Simulation summary

Crystal, Symmetry, Case, Functional, Result
MnPt12Zn3, P4/mmm, -, DFT-r2SCAN, V/N 14.8 Å³/atom
Mn2BN, "P6_3/mmc, No. 194", "double counting: fixed, bands: pbesol, kelvin: 600", PBEsol+DMFT at 600 K with a fixed double counting, relative DMFT spectral weight of the magnetic ions at the poorer gap edge (taken as 0 for no gap or a gap set by a wide band) 0.00 %